Simulation summary

Calculations on Cu4WO5 (I-4, No. 82) (temperature: 300) with derived from AMSET without the carriers' screening of phonons (r2SCAN's bands fitted to HSE06's, with spin-orbit coupling), and from the phonons' Boltzmann equation (r2SCAN+U) yield a peak figure of merit with holes at 600 K for the lattice scaled from 300 K of 0.54.
Calculations on ordered HgAs1.5P0.5 (P212121, No. 19) (temperature: 300) with derived from AMSET without the carriers' screening of phonons (r2SCAN's bands fitted to HSE06's, with spin-orbit coupling), and from the phonons' Boltzmann equation (r2SCAN) yield a peak figure of merit with holes at 600 K for the lattice scaled from 300 K of 1.77.
With derived from AMSET without the carriers' screening of phonons (r2SCAN's bands fitted to HSE06's, with spin-orbit coupling), and from the phonons' Boltzmann equation (r2SCAN+rVV10), we obtain for KLiTe (P4/nmm, No. 129) a peak figure of merit with holes at 600 K for the lattice scaled from 300 K of 0.103.
With derived from AMSET without the carriers' screening of phonons (r2SCAN's bands fitted to HSE06's, with spin-orbit coupling), and from the phonons' Boltzmann equation (r2SCAN+rVV10), we obtain for Zn3TeSe2 (Cc, No. 9) a peak figure of merit with holes at 600 K for the lattice scaled from 300 K of 0.113.
Calculations on ZnSc2O4 (Fd-3m, No. 227) with derived from AMSET without the carriers' screening of phonons (r2SCAN's bands fitted to HSE06's, with spin-orbit coupling), and from the phonons' Boltzmann equation (r2SCAN+rVV10) yield a peak figure of merit with holes at 600 K for the lattice scaled from 300 K of 0.050.
With derived from AMSET without the carriers' screening of phonons (r2SCAN's bands fitted to HSE06's, with spin-orbit coupling), and from the phonons' Boltzmann equation (r2SCAN+rVV10), we obtain for AgZn2GaS4 (I-4, No. 82) (temperature: 300) a peak figure of merit with holes at 600 K for the lattice scaled from 300 K of 0.293.
With derived from AMSET without the carriers' screening of phonons (r2SCAN's bands fitted to HSE06's, with spin-orbit coupling), and from the phonons' Boltzmann equation (r2SCAN+rVV10), we obtain for ordered Hg0.125Cd0.875Te (F-43m, No. 216) a peak figure of merit with holes at 600 K for the lattice scaled from 300 K of 0.59.
Calculations on Sr3ThSe7 (Imm2, No. 44) with derived from AMSET without the carriers' screening of phonons (r2SCAN's bands fitted to HSE06's, with spin-orbit coupling), and from the phonons' Boltzmann equation (r2SCAN+rVV10) yield a peak figure of merit with holes at 600 K for the lattice scaled from 300 K of 0.198.